Simulation summary

NbMo in Pm-3m by PBEsol => Poisson's ratio (Hill average) 0.334, longitudinal speed of sound in a polycrystal 6.026 km/s, transverse speed of sound in a polycrystal 3.010 km/s, elastic Debye temperature 396.5 K [measured: Nb0.5Mo0.5 (alloy, bcc, Im-3m): Debye temperature 380 K (calorimetric)]